Compound	Space group	Case	Method	Result
Au3Tl2InO6	C2/m	-	PBEsol	enthalpy of formation -0.62 eV/atom
BaAgTaSe4	P21/m, No. 11	-	r²SCAN+rVV10	energy separation between the two highest valence bands 0.05 eV
Tl3(SeO4)2	R-3m, No. 166	-	r²SCAN+rVV10	mass density 7.27 g cm⁻³; ΔE vs. competing phases 12 meV atom⁻¹; cohesive energy per atom 3.58 eV/atom; density of states at the Fermi level 0.19 per eV per atom
Hf2(PO4)2(SO4)	Cc, No. 9	-	r2SCAN	elastic constant C11 181 GPa; elastic constant C12 93.0 GPa; elastic constant C13 69.9 GPa; elastic constant C22 186 GPa; elastic constant C23 71.0 GPa; elastic constant C33 64.9 GPa
copper zinc silicon selenide (Cu2ZnSiSe4)	I-42m, No. 121	positive charge carriers (holes)	HSE06 + SOC	absolute Seebeck coefficient S(T = 300 K) at doping level N = 1e+18 cm⁻³ 464 μV K⁻¹; absolute Seebeck coefficient S(T = 300 K) at doping level N = 1e+19 cm⁻³ 280 μV K⁻¹; absolute Seebeck coefficient S(T = 300 K) at doping level N = 1e+20 cm⁻³ 138 μV K⁻¹; absolute Seebeck coefficient S(T = 300 K) at doping level N = 1e+21 cm⁻³ 59 μV K⁻¹
TiSn2O4	C2/m, No. 12	-	r²SCAN+rVV10	mass density 5.41 g cm⁻³; cohesive energy per atom 5.50 eV/atom
rutile platinum dioxide	-	-	r2SCAN	DOS(EF) (with SOC) 0.20 per eV per atom; cohesion energy calculated with SO coupling 4.23 eV/atom
HfNi2Si2	I4/mmm, No. 139	-	r2SCAN	principal EFG component Vzz at the Hf site 1.24 ×10²¹ V/m²; asymmetry parameter η of the Hf EFG tensor 0.00; magnitude of the Hf quadrupole coupling constant 101 MHz; highest Hf NQR frequency 21.7 MHz; principal EFG component Vzz at the Ni site 0.74 ×10²¹ V/m²; asymmetry parameter η of the Ni EFG tensor 0.00